Computed values

| compound | method | energy per unit interface area [J/m²] |
|---|---|---|
| CuGa2 on top of CdS (0001) | DFT-r2SCAN | 0.39 |
| Mg2Y on Ge(111) | DFT-r2SCAN | -0.68 |
| Y3Si5 on top of CdZnTe2 (001) | DFT-r2SCAN | -0.13 |
| Zr3Ga2 on top of SiGe (110) | DFT-r2SCAN | 0.04 |
| CoSi2 on top of GaP (001) | DFT-r2SCAN | 1.20 |
| PtSn4 on top of ZnTe (110) | DFT-r2SCAN | 0.57 |
| LaSe on top of β-Ga2O3 (100) | DFT-r2SCAN | -2.26 |
| K on top of ZnS (001) | DFT-r2SCAN | -1.58 |
| NiGe on top of BeTe (110) | DFT-r2SCAN | 1.39 |
| Pt3Si on top of diamond (001) | DFT-r2SCAN | 3.47 |
| Gd on top of 3C-SiC (001) | DFT-r2SCAN | 0.81 |
| Zr3Cu4Si2 on top of Ge (110) | DFT-r2SCAN | 0.37 |
| NbGa3 on top of InGaAs2 (001) | DFT-r2SCAN | 0.85 |
| PdTe on top of GaN (0001) | DFT-r2SCAN | 1.49 |
| OsO2 on top of 6H-SiC (0001) | DFT-r2SCAN | -2.94 |
| NbGa3 on BAs(001) | DFT-r2SCAN | 1.22 |